crystal, space group, system, functional, remark, result
Pd12AuB4, Im-3, -, DFT-r2SCAN, -, absorption of a small sphere in water (400 to 700 nm) 19 μm²/μm³; absorption of a small sphere in water (700 to 1350 nm) 5.9 μm²/μm³
crystalline WN on amorphous ZrO2, -, -, DFT-r2SCAN, a learned potential made the glass; this method failed its lab check, effective work function 3.942 eV
CoO2Pd delafossite, -, -, HLE17, -, density of states within about 0.4 eV of the Fermi level 0.273 states/eV per atom
Ba2Ir3PdSb4, P-4m2, "(100) surface, ending in BaIr2Sb2 over BaIrPdSb2 and, on the other side, ending in BaIrPdSb2 over BaIr2Sb2", DFT-r2SCAN, -, mean surface energy 0.75 J/m²; mean tensile surface stress averaged over directions 1.6 N/m
monoclinic BiCa2O6Rh, P21/c, -, DFT-r2SCAN, -, hole mass (along b) 1.9 m_e; hole mass (at 9° from the normal to the bc plane) 2.0 m_e; hole mass (at 9° from c) 2.5 m_e
tetragonal CoNi2Ti, P4/mmm, -, DFT-r2SCAN, -, unscreened plasma energy of free electrons 3.21 eV; least unscreened plasma energy over polarisations 3.03 eV; lowest plasmon 11.22 eV; sunlight absorbed by an opaque piece 37 %; daylight through a 10 nm film 8 %; width of hyperbolic range 0.00 eV
rock-salt YN, Fm-3m, Si on N's site, DFT-HSE06, -, transition level above valence band (+2/+1) 0.33 eV; transition level below conduction band (+2/+1) 0.77 eV; transition level above valence band (+1/0) 0.68 eV; transition level below conduction band (+1/0) 0.41 eV; transition level above valence band (0/-1) 1.02 eV; transition level below conduction band (0/-1) 0.07 eV
orthorhombic discandium trisulfide, Fddd, chromium at the scandium position, "the study of a defect (r2SCAN, against HSE06's band edges)", -, "defect's formation energy in mid-gap, under the growth that favours it 0.21 eV"